First-principles data

Formula & Space group & System & Theory & Density of states N(E) averaged over approximately EF ± 0.2 eV [states/eV per atom] & Strain energy [meV/atom] & Half-trace of the in-plane stress tensor (compression negative) [GPa] \\
\hline
rhombohedral InBiS2 & R-3m & biaxially strained by +2.4% in the (0001) plane, cell otherwise fixed & DFT (r2SCAN) & 0.143 & 11.24 & 2.820 \\